Computed values

Y2SeO5 [#39] | SevenNet-l3i5+D3(BJ) (machine-learned potential) | unit cell volume: 930.4 Å³ | number of formula units Z: 8
Y3TiN4 [#221] | PET-OMAD-S (machine-learned potential) | unit cell volume (Z = 1): 104.6 Å³ | volume per atom: 13.07 Å³
MgAgAs-type LuNiSb | PBEsol | volume of the conventional unit cell (Z = 4): 235.6 Å³
L10 AuCu [#123] | PET-MAD-S 1.6 (machine-learned potential) | cell volume (Z = 1): 29.23 Å³
Hf5Zn [#189] | PET-OMAD-S (machine-learned potential) | cell volume V (6 atoms): 122.2 Å³ | volume per atom: 20.37 Å³
BiSc16In15S48 [#1] | HSE06+D3 | cell volume V: 1787 Å³ | number of atoms in the cell: 80
RbScTe2 [#140] | r2SCAN+rVV10 | volume of the unit cell (16 atoms): 590.6 Å³
Zr4C3N [#221] | LDA | volume of the unit cell: 98.19 Å³ | number of atoms in the cell: 8 | volume per atom: 12.27 Å³
Zr6ON3 [#146] | PBEsol | cell volume (hexagonal axes, 30 atoms): 422.9 Å³
B2PSb [R3m] | MACE-MPA-0+D3(BJ) (machine-learned potential) | unit-cell volume (hexagonal axes, 12 atoms): 176.5 Å³
cubic Laves phase HfCo2 | r2SCAN | cell volume V (Z = 8): 327.1 Å³
MoC (molybdenum monocarbide) [#194] | PET-OMat-S (machine-learned potential) | unit cell volume: 41.98 Å³ | number of formula units Z: 2 | volume per atom: 10.50 Å³
Nb5V5Si6 [Pm] | r2SCAN | volume of the conventional unit cell: 231.0 Å³ | number of atoms in the cell: 16
Cd5HgS6 [#156] | r2SCAN | volume of the unit cell (Z = 1): 307.1 Å³ | volume per atom: 25.59 Å³
Ta2Ni2GeSi [#26] | PBEsol | cell volume V: 161.8 Å³ | number of atoms in the cell: 12 | volume per atom: 13.48 Å³
NaLaTi2O6 (sodium lanthanum titanate) [#123] | PBE | volume of the conventional unit cell: 119.2 Å³ | number of atoms in the cell: 10 | volume per atom: 11.92 Å³
Ba2CdAsP [#36] | HSEsol | conventional cell volume: 611.6 Å³ | number of atoms in the cell: 20 | volume per atom: 30.58 Å³
SnH4 (tin(IV) hydride) [#63] | PBEsol | unit cell volume (Z = 4): 205.3 Å³
RhRu6 [#166] | HSE06 | conventional cell volume (hexagonal axes, Z = 3): 278.9 Å³ | volume per atom: 13.28 Å³
Cs3Ta2BiO9 [P-3m1] | MACE-MPA-0 (machine-learned potential) | unit cell volume: 239.7 Å³ | number of atoms in the cell: 15
ScCuB [Cmcm] | r2SCAN | conventional cell volume (12 atoms): 149.9 Å³ | volume per atom: 12.49 Å³
LaAgMoWO8 [#82] | PBEsol | volume of the unit cell: 327.6 Å³ | number of formula units Z: 2
Rb4NpSe5 [I4] | r2SCAN+rVV10 | volume of the conventional unit cell (Z = 2): 718.4 Å³
Ni3Au3Pd2 [C222] | HISS | unit cell volume: 241.2 Å³ | number of atoms in the cell: 16 | volume per atom: 15.08 Å³